Within HSE06 hybrid DFT, Ca₂TeF₂ [P-3m1] (under biaxial strain of -1.5% in the (11-20) plane, other dimensions fixed) is found to have a mean distance to the nearest neighbour of 2.419 Å, a shortest distance from F to its first shell of neighbours of 2.255 Å and a longest distance from F to its first shell of neighbours of 2.522 Å.
Within r2SCAN meta-GGA, FrMgInF₆ [Imma] is found to have a mean Bader basin volume (Fr) of 42.7 Å³, a mean Bader basin volume (Mg) of 4.4 Å³, a mean Bader basin volume (In) of 11.1 Å³ and a mean Bader basin volume (F) of 15.7 Å³.
Ag₃Au₄ [I4/mmm] was studied in r2SCAN meta-GGA, where its nearest neighbours (Ag–Au) equals 2.85 Å.
RhPdAs [P-62m] was studied in r2SCAN meta-GGA, where its elastic constant (C11) equals 266 GPa, its elastic constant (C12) equals 184 GPa, its elastic constant (C13) equals 152 GPa, its elastic constant (C33) equals 224 GPa and its elastic constant (C44) equals 78.1 GPa.
LaPt2P2 [P4/nmm] was studied in r2SCAN meta-GGA, where its calculated band gap equals 0.0 eV.
Within DFT-LDA, B2NP [P3m1] is found to have an elastic constant C44 of 173.9 GPa, a Poisson's ratio (Hill average) of 0.159, a Vickers hardness (empirical estimate) of 30.60 GPa, a longitudinal speed of sound in a polycrystal of 12.43 km/s, a transverse speed of sound in a polycrystal of 7.915 km/s and an elastic Debye temperature of 1267 K.
Within r2SCAN meta-GGA, Sc₂SbBi [P6₃/mmc] is found to have a lowest optical phonon at the zone centre (negative if imaginary) of 57.60 cm⁻¹.
Nb₂CN [P-3m1] (biaxially strained by -0.75% in the (10-10) plane) was studied in r2SCAN meta-GGA, where its density of states within about 0.4 eV of the Fermi level equals 0.372 states/eV per atom, its energy relative to the unstrained cell equals 2.674 meV/atom and its mean in-plane stress, positive in tension equals -5.070 GPa.
Fm-3m HfO2(110) on P-4m2 AlInAs2(100) [zincblende (110)] was studied in r²SCAN+rVV10 with HSE06 band edges, where its valence offset (film less substrate) equals -3.79 eV and its conduction offset (film less substrate) equals 0.25 eV.
Within r2SCAN meta-GGA, Mn5Rh [Cmmm] (remark: the magnetic order is undecided) is found to have a net magnetic moment of 0.5 μB per atom.
K₄Hf₅O₁₂ [P-3m1] (at a temperature of 300 K) was studied in r2SCAN meta-GGA, where its lattice thermal conductivity equals 4.1 W/(m K), its isotopically pure lattice thermal conductivity equals 4.1 W/(m K), its lattice thermal conductivity in 100 nm grains equals 3.1 W/(m K), its lattice thermal diffusivity equals 1.7 mm²/s, its isochoric heat capacity equals 2.36 MJ/(m³ K) and its heat capacity weighted anharmonic linewidth percent of frequency equals 2.8.
Ca₃S₂Se [Immm] was studied in HSE06 hybrid DFT, where its calculated smallest direct gap equals 3.782 eV and its hole mass (harmonic mean over directions) equals 0.498 m_e.